First-principles data

* WSi2(001)/NbAu2(10-10): r2SCAN+rVV10 work of separation 4.59 J/m², shortest distance across 2.37 Å, contact potential 0.47 eV
* C5HfZr5 [C2/m, no. 12]: DFT (r2SCAN) bulk modulus 203 GPa